At the HSE06 level, Li2HgSiS2Se2 [Fmm2] shows a unit cell volume of 712.5 Å³, a number of formula units Z of 4 and a volume per atom of 22.27 Å³. At the r²SCAN+SOC level, Cd6S5Se [P-3m1] shows a unit cell volume (Z = 1) of 248.4 Å³. According to MACE-MPA-0 (machine-learned potential), Ta2NbAsP2 [Amm2] has a unit cell volume (Z = 2) of 193.2 Å³. At the MACE-MPA-0 (machine-learned potential) level, GeHf2O6 [C222] shows a unit cell volume of 399.5 Å³ and a number of formula units Z of 2. At the PBE+D3 level, In4B4As3P5 [Pmm2] shows a unit cell volume of 301.1 Å³, a number of atoms in the cell of 16 and a volume per atom of 18.82 Å³. According to PBEsol, Na2AuSn3 [P6_3/mmc] has a unit cell volume of 604.6 Å³ and a number of formula units Z of 4. According to HSE06, B5PAsSb3 [R3m] has a unit cell volume (hexagonal axes, 30 atoms) of 471.9 Å³ and a volume per atom of 15.73 Å³. According to MACE-MPA-0 (machine-learned potential), K2InGaS4 [Pc] has a unit cell volume (16 atoms) of 451.4 Å³. According to LDA, In3NP2 [Imm2] has a unit cell volume (Z = 2) of 251.2 Å³. According to OFR2, AuSnSb [F-43m] has a unit cell volume (12 atoms) of 306.1 Å³. At the r2SCAN level, Ba2CaPbS4 [P2/m] shows a unit cell volume (Z = 1) of 231.1 Å³. At the r2SCAN level, Hf2ZnIn [P4/mmm] shows a unit cell volume of 77.98 Å³ and a number of formula units Z of 1. At the r2SCAN level, H2HfWO6 [R-3] shows a unit cell volume (hexagonal axes, Z = 3) of 270.5 Å³. At the r²SCAN+U level, KSrMnO4 [P2_12_12_1] shows a unit cell volume (Z = 4) of 422.8 Å³ and a volume per atom of 15.10 Å³. At the HSE06 level, Zr4AgGa [I422] shows a unit cell volume of 249.8 Å³, a number of atoms in the cell of 12 and a volume per atom of 20.82 Å³. According to HSE06, Pd3Cu2 [R-3m] has a unit cell volume (hexagonal axes) of 208.2 Å³ and a number of formula units Z of 3. At the r²SCAN+rVV10 level, ThTe [Fm-3m] shows a unit cell volume (Z = 4) of 249.4 Å³. At the rev-vdW-DF2 level, Sn2SbS2I3 [Cmcm] shows a unit cell volume of 965.2 Å³ and a number of formula units Z of 4. According to BEEF-vdW, SrCaAuAs [F-43m] has a unit cell volume (Z = 4) of 428.6 Å³ and a volume per atom of 26.79 Å³. According to HSE06+D3, tetragonal CeC2 [I4/mmm] has a unit cell volume of 93.60 Å³, a number of formula units Z of 2 and a volume per atom of 15.60 Å³. According to r²SCAN+U, NiSc3O6 [P-1] has a unit cell volume of 224.2 Å³ and a number of atoms in the cell of 20. According to PET-MAD-S 1.6 (machine-learned potential), NbV2As [Cmcm] has a unit cell volume of 239.4 Å³ and a number of atoms in the cell of 16. According to r2SCAN, BaCu2Fe2S5 [Imma] has a unit cell volume of 847.6 Å³ and a number of formula units Z of 4. At the r2SCAN level, BaCuNiF6 [C2] shows a unit cell volume (Z = 2) of 273.7 Å³ and a volume per atom of 15.21 Å³. At the r2SCAN level, Lu3Ni4Ir2B3 [C222] shows a unit cell volume of 325.4 Å³ and a number of atoms in the cell of 24. At the PBE+U level, MnInAlO4 [Imma] shows a unit cell volume of 333.8 Å³ and a number of formula units Z of 4. At the SevenNet-0 (machine-learned potential) level, SnSi5C6 [P3m1] shows a unit cell volume (12 atoms) of 137.8 Å³. According to PBEsol, LaNbSi3 [P6_3/mmc] has a unit cell volume (Z = 2) of 189.9 Å³. According to r2SCAN, Zr4CN2 [I-4m2] has a unit cell volume of 199.0 Å³ and a number of atoms in the cell of 14. At the PBE+D3(BJ) level, Al3GaSb4 [P-43m] shows a unit cell volume of 232.7 Å³ and a number of formula units Z of 1. According to rev-vdW-DF2, ZrSiC2 [R3m] has a unit cell volume (hexagonal axes) of 161.2 Å³ and a number of atoms in the cell of 12. According to r²SCAN+rVV10, Er2CTe [P6_3/mmc] has a unit cell volume (8 atoms) of 170.1 Å³ and a volume per atom of 21.26 Å³.